Ag2SiSe3 [P21/c], -1.2% uniaxial strain parallel to [010] by HSE06 → volume 24.9 Å3/atom
K2SnTeO6 [R3] by r²SCAN shifted to the HSE06 gap → direct absorption edge (α = 1 μm⁻¹) 5.02 eV, calculated absorption onset relative to the band gap 0.63 eV, direct absorption edge (α = 10 μm⁻¹) 5.36 eV, direct absorption coefficient at 589 nm 0.00 per μm, ideal solar cell efficiency for a 0.5 μm thick absorber with direct absorption only 0.0 %
V2Co3Ni [Cmmm], at 2.5 GPa by PBEsol → volume 10.7 Å3/atom
amorphous In0.61Zn0.39O1.31 by r²SCAN+rVV10 (remark: a learned potential made the glass) → mean Born effective charge of indium 3.21 e, mean Born effective charge of oxygen -2.14 e, mean Born effective charge of zinc 2.12 e
LaY2Cu6 [P6/mmm] by r2SCAN → imaginary part of the dielectric constant due to interband transitions at 3 eV 9.5, imaginary part of the dielectric constant due to interband transitions at 5 eV 4.7
Na2SiO2(OH)2·4H2O [P-1], excess electron self-trapped as a small polaron by r²SCAN+rVV10 (remark: no self-trapped carrier was found) → polaron stabilization energy 0.00 eV
HfNiPt [P4/nmm] by r2SCAN → average QTAIM atomic volume of Hf 12.9 Å³, average QTAIM atomic volume of Ni 12.3 Å³, average QTAIM atomic volume of Pt 22.9 Å³
CoTa2S5 [Cmcm] by r²SCAN+rVV10 → V_zz(Co) 7.43 ×10²¹ V/m², η of the EFG at Co 0.07, Co NQCC (absolute value) 75.4 MHz, Co NQR frequency ν_NQR (highest line) 16.2 MHz, V_zz(Ta) 8.99 ×10²¹ V/m², η of the EFG at Ta 0.73
TlAs2O6 [P-31m], T/K = 600 by r2SCAN → median heat-carrier speed in the least thermally conductive direction 1.8 km/s, τ_median of heat carriers along the axis of smallest κ 11 ps
C2H10F7N2Ta [C2/c] by r²SCAN + SOC → spin-splitting energy ΔE (VB) 0.00 meV, valence-band spin-splitting coefficient α 0.00 eV Å, conduction-band spin splitting 0.00 meV, conduction-band spin-splitting coefficient α 0.00 eV Å
Ti4In2BN [P-3m1] by r2SCAN (remark: metallic, and in good metals electrons carry most of the heat) → K/G 1.47, speed of longitudinal sound waves 6.37 km/s, transverse speed of sound 3.81 km/s, average speed of sound 4.21 km/s, Debye characteristic temperature 506 K, theoretical minimum κ_L 1.3 W/mK
C13H9FN4O4 [P-1] by r²SCAN+rVV10 shifted to the HSE06 gap → RI (long-wavelength limit) 2.05, ε_∞ 4.19, real part of the complex refractive index at 589 nm 2.40, birefringence in the long-wavelength limit 0.981, birefringence value (Δn) at λ = 589 nm 1.558, direct absorption edge (α = 1 μm⁻¹) 2.43 eV